First-principles data

crystal	space group	case	theory	volume per atom [Å3/atom]
Cu2AgSe3	Cc, monoclinic	-	r²SCAN	22
Al6RhNi3Nb2	I4mm, tetragonal	external pressure of 5 GPa	PBEsol	13
Al2Co2Ti	I4/mmm, tetragonal	external pressure of 6 GPa	optB86b-vdW	13
Y2GeSe	R-3m, rhombohedral	-	r2SCAN+rVV10	25